| formula | symmetry | functional | computed band gap energy Eg of the free-standing monolayer [eV] |
|---|---|---|---|
| monoclinic Br1 Cd1 Cl1 O2 Sn2 | Cm, monoclinic | HSE06 | 3.45 |
| AlTe | P-3m1 | HSE06 | 2.75 |
| orthorhombic Cr1 I1 S1 | Pmmn, orthorhombic | HSE06 | 1.47 |
| rhombohedral tin oxide Sn2O3 | R-3, rhombohedral | HSE06 | 3.97 |
| monoclinic Bi3 Sb1 Se6 | P2_1/m, monoclinic | HSE06 | 1.49 |
| HgGa2I2 | R-3m | HSE06 | 1.05 |
| AlSiSe | R-3m | HSE06 | 2.14 |
| monoclinic silver plutonium iodide AgPuI4 | P2/m, monoclinic | HSE06 | 2.23 |
| monoclinic In1 Si1 Te3 | C2/m, monoclinic | HSE06 | 1.47 |
| monoclinic silver gold bromide AgAuBr2 | C2/m, monoclinic | HSE06 | 2.93 |
| orthorhombic molybdenum oxide MoO3 | Pnma, orthorhombic | HSE06 | 3.15 |
| trigonal iron molybdenum chloride FeMoCl6 | P-31c, trigonal | HSE06 | 1.87 |